{"compound": "orthorhombic SnCdTlKS₄", "space_group": "I222", "method": "HSE06 hybrid DFT", "unit-cell volume [Å³]": 422.7, "number of atoms in the cell": 16}
{"compound": "orthorhombic CoYLa", "space_group": "Immm", "method": "r2SCAN meta-GGA", "unit-cell volume [Å³]": 312.7, "number of atoms in the cell": 12}